Computed values

Within DFT-r2SCAN, WO8P2 (space group P2_1/c, no. 14) is found to have a W 5d orbital occupancy per atom of 3.1, a DOS-weighted average of E − E_VBM over occupied W 5d states of -4.63 eV, a P 3p orbital occupancy per atom of 1.1, a DOS-weighted average of E − E_VBM over occupied P 3p states of -5.57 eV, an O 2p orbital occupancy per atom of 4.9 and a DOS-weighted average of E − E_VBM over occupied O 2p states of -3.09 eV.
FrBaNbS4 (space group P21/m) was studied in r2SCAN+rVV10, where its Ba 5p orbital occupancy per atom equals 6.0, its DOS-weighted average of E − E_VBM over occupied Ba 5p states equals -12.00 eV, its Nb 4d orbital occupancy per atom equals 3.9, its S 3p orbital occupancy per atom equals 4.8 and its DOS-weighted average of E − E_VBM over occupied S 3p states equals -1.57 eV.
Rb2AgHgCl6 (space group P21/c) was studied in r2SCAN+rVV10, where its Cl 3p orbital occupancy per atom equals 5.6 and its DOS-weighted average of E − E_VBM over occupied Cl 3p states equals -2.25 eV.
Fr2MnFeC6N6 (space group Fm-3m, no. 225) was studied in DFT-r2SCAN, where its Mn 3d orbital occupancy per atom equals 5.2, its DOS-weighted average of E − E_VBM over occupied Mn 3d states equals -1.69 eV, its Fe 3d orbital occupancy per atom equals 6.8, its DOS-weighted average of E − E_VBM over occupied Fe 3d states equals -2.23 eV, its C 2p orbital occupancy per atom equals 2.5 and its DOS-weighted average of E − E_VBM over occupied C 2p states equals -4.72 eV.
Within DFT-r2SCAN, Ti4MnN5 (space group I4/mmm, no. 139) is found to have a Mn 3d orbital occupancy per atom of 5.3, a Mn 3d-band center vs. EF (occupied states) of -3.62 eV, a Ti 3d orbital occupancy per atom of 2.4, a Ti 3d-band center vs. EF (occupied states) of -4.15 eV, a N 2p orbital occupancy per atom of 4.2 and a N 2p-band center vs. EF (occupied states) of -5.45 eV.
Within DFT-r2SCAN, Sc5HfN4 (space group C2/m) is found to have a Sc 3d orbital occupancy per atom of 1.7, a Sc 3d-band center vs. EF (occupied states) of -2.59 eV, a Hf 5d orbital occupancy per atom of 2.3, a Hf 5d-band center vs. EF (occupied states) of -4.13 eV, a N 2p orbital occupancy per atom of 4.2 and a N 2p-band center vs. EF (occupied states) of -4.59 eV.
Ca10V6O25 (space group P-6) was studied in DFT-r2SCAN, where its V 3d orbital occupancy per atom equals 3.0, its DOS-weighted average of E − E_VBM over occupied V 3d states equals -4.24 eV, its O 2p orbital occupancy per atom equals 5.0 and its DOS-weighted average of E − E_VBM over occupied O 2p states equals -3.06 eV.
UAg2CeO2Se2 (space group P4mm, no. 99) was studied in DFT-r2SCAN, where its U 6d orbital occupancy per atom equals 1.5, its U 6d-band center vs. EF (occupied states) equals -5.53 eV, its U 5f orbital occupancy per atom equals 3.0, its U 5f-band center vs. EF (occupied states) equals -0.90 eV, its O 2p orbital occupancy per atom equals 4.7 and its O 2p-band center vs. EF (occupied states) equals -5.65 eV.
GdCuSb2 (space group P4/nmm) was studied in DFT-r2SCAN, where its Gd 5d orbital occupancy per atom equals 2.3, its Gd 5d-band center vs. EF (occupied states) equals -2.86 eV, its Gd 4f orbital occupancy per atom equals 7.1, its Gd 4f-band center vs. EF (occupied states) equals -5.67 eV, its Cu 3d orbital occupancy per atom equals 9.8 and its Cu 3d-band center vs. EF (occupied states) equals -3.18 eV.
C13H13NO2S (space group P2_1, no. 4) was studied in r2SCAN+rVV10, where its N 2p orbital occupancy per atom equals 3.5, its DOS-weighted average of E − E_VBM over occupied N 2p states equals -4.05 eV, its S 3p orbital occupancy per atom equals 3.8 and its DOS-weighted average of E − E_VBM over occupied S 3p states equals -3.39 eV.
PbNbP2O8 (space group C2/m, no. 12) was studied in DFT-r2SCAN, where its Pb 6s orbital occupancy per atom equals 1.9, its DOS-weighted average of E − E_VBM over occupied Pb 6s states equals -7.64 eV, its Pb 6p orbital occupancy per atom equals 0.7, its DOS-weighted average of E − E_VBM over occupied Pb 6p states equals -6.03 eV, its Nb 4d orbital occupancy per atom equals 2.8 and its DOS-weighted average of E − E_VBM over occupied Nb 4d states equals -5.15 eV.
MnNiCuGa (space group F-43m) was studied in DFT-r2SCAN, where its Mn 3d orbital occupancy per atom equals 5.6, its Mn 3d-band center vs. EF (occupied states) equals -3.02 eV, its Ni 3d orbital occupancy per atom equals 8.9, its Ni 3d-band center vs. EF (occupied states) equals -2.02 eV, its Cu 3d orbital occupancy per atom equals 9.7 and its Cu 3d-band center vs. EF (occupied states) equals -3.68 eV.
Within DFT-r2SCAN, Ru3FeLa2 (space group R-3m, no. 166) is found to have a Ru 4d orbital occupancy per atom of 7.3 and a Ru 4d-band center vs. EF (occupied states) of -1.99 eV.
ZnWTa2 (space group P4/mmm, no. 123) was studied in DFT-r2SCAN, where its Ta 5d orbital occupancy per atom equals 4.2, its Ta 5d-band center vs. EF (occupied states) equals -2.39 eV, its W 5d orbital occupancy per atom equals 5.1, its W 5d-band center vs. EF (occupied states) equals -2.39 eV, its Zn 3d orbital occupancy per atom equals 9.9 and its Zn 3d-band center vs. EF (occupied states) equals -7.41 eV.
Within DFT-r2SCAN, Ni8As2P (space group Immm) is found to have a P 3p orbital occupancy per atom of 3.8 and a P 3p-band center vs. EF (occupied states) of -6.07 eV.
ZnNi7Fe16O32 (space group P1) was studied in r2SCAN+U, where its Zn 3d orbital occupancy per atom equals 9.9, its DOS-weighted average of E − E_VBM over occupied Zn 3d states equals -4.68 eV, its Ni 3d orbital occupancy per atom equals 8.2, its DOS-weighted average of E − E_VBM over occupied Ni 3d states equals -2.70 eV, its Fe 3d orbital occupancy per atom equals 5.7 and its DOS-weighted average of E − E_VBM over occupied Fe 3d states equals -5.94 eV.
Within DFT-r2SCAN, Ti2ThO6 (space group C2/m, no. 12) is found to have a Th 6d orbital occupancy per atom of 1.3, a DOS-weighted average of E − E_VBM over occupied Th 6d states of -2.88 eV, a Th 5f orbital occupancy per atom of 0.6, a DOS-weighted average of E − E_VBM over occupied Th 5f states of -1.54 eV, a Ti 3d orbital occupancy per atom of 1.9 and a DOS-weighted average of E − E_VBM over occupied Ti 3d states of -2.95 eV.
USc2O6 (space group P4_2/mnm, no. 136) was studied in DFT-r2SCAN, where its O 2p orbital occupancy per atom equals 4.7 and its DOS-weighted average of E − E_VBM over occupied O 2p states equals -2.09 eV.
Cr5CsTe8 (space group C2/m, no. 12) was studied in r2SCAN+rVV10, where its Cs 5p orbital occupancy per atom equals 6.0, its Cs 5p-band center vs. EF (occupied states) equals -9.37 eV, its Cr 3d orbital occupancy per atom equals 4.9, its Cr 3d-band center vs. EF (occupied states) equals -2.37 eV, its Te 5s orbital occupancy per atom equals 1.8 and its Te 5s-band center vs. EF (occupied states) equals -11.35 eV.
Rb2As2Se3S (space group P1) was studied in r2SCAN+rVV10, where its Rb 4p orbital occupancy per atom equals 6.0, its DOS-weighted average of E − E_VBM over occupied Rb 4p states equals -10.48 eV, its As 4s orbital occupancy per atom equals 1.8, its DOS-weighted average of E − E_VBM over occupied As 4s states equals -10.28 eV, its As 4p orbital occupancy per atom equals 2.9 and its Se 4p orbital occupancy per atom equals 4.6.
AuCsS3 (space group C2/c, no. 15) was studied in r2SCAN+rVV10, where its Cs 5p orbital occupancy per atom equals 6.0, its DOS-weighted average of E − E_VBM over occupied Cs 5p states equals -7.96 eV, its Au 5d orbital occupancy per atom equals 9.6, its DOS-weighted average of E − E_VBM over occupied Au 5d states equals -3.10 eV, its S 3p orbital occupancy per atom equals 4.4 and its DOS-weighted average of E − E_VBM over occupied S 3p states equals -3.08 eV.
Within DFT-r2SCAN, PtLa2LiO6 (space group P2_1/c, no. 14) is found to have a La 5d orbital occupancy per atom of 1.1, a La 5d-band center vs. EF (occupied states) of -3.07 eV, a La 4f orbital occupancy per atom of 0.2, a La 4f-band center vs. EF (occupied states) of -2.11 eV, a Pt 5d orbital occupancy per atom of 7.3 and a Pt 5d-band center vs. EF (occupied states) of -4.45 eV.
Within r2SCAN+rVV10, Ac3CeCs3S8 (space group R-3m, no. 166) is found to have a Cs 5p orbital occupancy per atom of 6.0, a DOS-weighted average of E − E_VBM over occupied Cs 5p states of -7.36 eV, a Ce 5d orbital occupancy per atom of 2.1, a Ce 4f orbital occupancy per atom of 1.0, a DOS-weighted average of E − E_VBM over occupied Ce 4f states of -0.37 eV and an Ac 6d orbital occupancy per atom of 1.7.
Within DFT-r2SCAN, PdNi4Fe3 (space group Pmma, no. 51) is found to have a Fe 3d orbital occupancy per atom of 6.6, a Fe 3d-band center vs. EF (occupied states) of -3.17 eV, a Ni 3d orbital occupancy per atom of 8.8, a Ni 3d-band center vs. EF (occupied states) of -2.20 eV, a Pd 4d orbital occupancy per atom of 9.3 and a Pd 4d-band center vs. EF (occupied states) of -3.93 eV.
Within DFT-r2SCAN, Ru2BaO6 (space group Pbam, no. 55) is found to have a Ba 5p orbital occupancy per atom of 5.9, a DOS-weighted average of E − E_VBM over occupied Ba 5p states of -11.50 eV, a Ru 4d orbital occupancy per atom of 5.6, a DOS-weighted average of E − E_VBM over occupied Ru 4d states of -4.71 eV, an O 2p orbital occupancy per atom of 4.9 and a DOS-weighted average of E − E_VBM over occupied O 2p states of -3.80 eV.
NiGaCrO4 (space group Imma) was studied in r2SCAN+U, where its Cr 3d orbital occupancy per atom equals 4.1, its DOS-weighted average of E − E_VBM over occupied Cr 3d states equals -2.58 eV, its O 2p orbital occupancy per atom equals 5.1 and its DOS-weighted average of E − E_VBM over occupied O 2p states equals -3.92 eV.
TlZn2PuCl8 (space group R-3) was studied in r2SCAN+U, where its Pu 5f orbital occupancy per atom equals 5.2, its DOS-weighted average of E − E_VBM over occupied Pu 5f states equals -0.63 eV, its Cl 3p orbital occupancy per atom equals 5.5 and its DOS-weighted average of E − E_VBM over occupied Cl 3p states equals -2.45 eV.
Cr3Fe3SiAs2 (space group P-62m) was studied in DFT-r2SCAN, where its As 4s orbital occupancy per atom equals 1.5, its As 4s-band center vs. EF (occupied states) equals -12.52 eV, its As 4p orbital occupancy per atom equals 3.9 and its As 4p-band center vs. EF (occupied states) equals -4.73 eV.
CuMnMg14 (space group P-6m2, no. 187) was studied in DFT-r2SCAN, where its Mn 3d orbital occupancy per atom equals 5.6, its Mn 3d-band center vs. EF (occupied states) equals -3.53 eV, its Cu 3d orbital occupancy per atom equals 9.9 and its Cu 3d-band center vs. EF (occupied states) equals -2.81 eV.
Mn4MgO8 (space group Pc, no. 7) was studied in r2SCAN+U, where its Mn 3d orbital occupancy per atom equals 4.9, its DOS-weighted average of E − E_VBM over occupied Mn 3d states equals -4.60 eV, its O 2p orbital occupancy per atom equals 5.0 and its DOS-weighted average of E − E_VBM over occupied O 2p states equals -4.13 eV.
Sc8As3SeS4 (space group R-3m, no. 166) was studied in DFT-r2SCAN, where its Sc 3d orbital occupancy per atom equals 1.9, its Sc 3d-band center vs. EF (occupied states) equals -3.44 eV, its As 4s orbital occupancy per atom equals 1.6, its As 4s-band center vs. EF (occupied states) equals -11.67 eV, its As 4p orbital occupancy per atom equals 4.1 and its As 4p-band center vs. EF (occupied states) equals -3.45 eV.
Ag2Ba5F12 (space group C2/m, no. 12) was studied in DFT-r2SCAN, where its Ag 4d orbital occupancy per atom equals 9.9, its DOS-weighted average of E − E_VBM over occupied Ag 4d states equals -0.92 eV, its Ba 5p orbital occupancy per atom equals 5.9, its DOS-weighted average of E − E_VBM over occupied Ba 5p states equals -10.68 eV, its F 2p orbital occupancy per atom equals 5.8 and its DOS-weighted average of E − E_VBM over occupied F 2p states equals -3.17 eV.